Computed values

With r²SCAN, we obtain for BaS3Sc2 (#164) an Im ε_inter at ħω = 3 eV of 0.68 and an Im ε_inter at ħω = 5 eV of 6.3.
Calculations on IrOY3 (#63) with r²SCAN yield an Im ε_inter at ħω = 3 eV of 9.8 and an Im ε_inter at ħω = 5 eV of 6.7.
With r²SCAN, we obtain for LaMg5Zn2 (Immm) an Im ε_inter at ħω = 0.5 eV of 66, an Im ε_inter at ħω = 0.75 eV of 39, an Im ε_inter at ħω = 1 eV of 30, an Im ε_inter at ħω = 1.25 eV of 35, an Im ε_inter at ħω = 1.5 eV of 33 and an Im ε_inter at ħω = 2 eV of 20.
Calculations on Ag2LaSi2 (#129) with r²SCAN yield an Im ε_inter at ħω = 3 eV of 13 and an Im ε_inter at ħω = 5 eV of 6.5.
Calculations on As2CuMnSr (#119) with r²SCAN yield an Im ε_inter at ħω = 3 eV of 9.5 and an Im ε_inter at ħω = 5 eV of 8.1.
Calculations on AsCoTa4 (#124) with r²SCAN yield an Im ε_inter at ħω = 0.5 eV of 71, an Im ε_inter at ħω = 0.75 eV of 44, an Im ε_inter at ħω = 1 eV of 34, an Im ε_inter at ħω = 1.25 eV of 35, an Im ε_inter at ħω = 1.5 eV of 31 and an Im ε_inter at ħω = 2 eV of 28.
With r²SCAN, we obtain for Pd8AgGe2 (Immm) an Im ε_inter at ħω = 3 eV of 10 and an Im ε_inter at ħω = 5 eV of 5.4.
Calculations on HgLu3Ru2 (#123) with r²SCAN yield an Im ε_inter at ħω = 0.5 eV of 29, an Im ε_inter at ħω = 0.75 eV of 19, an Im ε_inter at ħω = 1 eV of 19, an Im ε_inter at ħω = 1.25 eV of 16, an Im ε_inter at ħω = 1.5 eV of 13 and an Im ε_inter at ħω = 2 eV of 12.